Calculated properties

La5Ni2Cu5 in Cmcm by r²SCAN -> unit cell volume (Z = 4) 1070 Å³, volume per atom 22.29 Å³
LiCuGa in P63/mmc by r²SCAN -> conventional cell volume (6 atoms) 81.36 Å³
CuO in P42/mmc by PBE -> unit cell volume (Z = 2) 44.98 Å³
MgO in Fm-3m by PBEsol -> cell volume V (8 atoms) 74.60 Å³, volume per atom 9.325 Å³
defect chalcopyrite CdGa2Te4 in I-4 by r²SCAN+rVV10 -> volume of the unit cell 447.3 Å³, number of formula units Z 2
Cs4BaSrCd2As4 in I-42m by r²SCAN -> unit-cell volume 892.3 Å³, number of formula units Z 2
Ti5Pd2 in I4/mmm by r²SCAN -> unit cell volume 229.2 Å³, number of atoms in the cell 14
HfTiCF2 in P3m1 by r²SCAN+rVV10 -> volume of the unit cell 59.90 Å³, number of atoms in the cell 5
Ba2Ag2In in Immm by r²SCAN -> volume of the conventional unit cell (10 atoms) 315.9 Å³, volume per atom 31.59 Å³
hcp Sm in P63/mmc by PET-OMat-S (machine-learned potential) -> unit cell volume 68.53 Å³, number of atoms in the cell 2
TaCo3 in R-3m by r²SCAN -> volume of the conventional unit cell (hexagonal axes) 420.1 Å³, number of formula units Z 9, volume per atom 11.67 Å³
AlB3As4 in P-43m by GFN1-xTB (tight binding) -> cell volume V (8 atoms) 121.2 Å³, volume per atom 15.14 Å³
RbC4O3SF9 in P21/c by r²SCAN+rVV10 -> volume of the conventional unit cell 928.1 Å³, number of formula units Z 4, volume per atom 12.89 Å³
Bi2Hg3S2Cl8 in C2/m by rev-vdW-DF2 -> cell volume V (Z = 2) 808.5 Å³, volume per atom 26.95 Å³
siderite (FeCO3) in R-3c by PBE -> cell volume (hexagonal axes, 30 atoms) 298.2 Å³
LiMnPa2Se6 in R3 by r²SCAN+rVV10 -> conventional cell volume (hexagonal axes, 30 atoms) 783.9 Å³
Pb4CdS5 in I4 by PBEsol -> cell volume V 491.8 Å³, number of formula units Z 2
Y2AlCo3 in R-3m by SCAN+rVV10 -> unit cell volume (hexagonal axes) 278.2 Å³, number of formula units Z 3
Sr7TiN6 in Pbcn by r²SCAN -> unit cell volume 1070 Å³, number of formula units Z 4
Pr2Mn2In in Cmce by PBE -> volume of the conventional unit cell (20 atoms) 495.8 Å³
HfZr3O8 in P422 by HSE06 -> unit-cell volume (12 atoms) 131.6 Å³
Ba2GeTe2Se2 in P21/m by r²SCAN+rVV10 -> cell volume (14 atoms) 474.6 Å³
In2Al2AsSb3 in Fmm2 by PET-OMat-S (machine-learned potential) -> cell volume V 1003 Å³, number of atoms in the cell 32, volume per atom 31.36 Å³
CsMnCrI6 in C2 by r²SCAN+U -> cell volume V (18 atoms) 744.3 Å³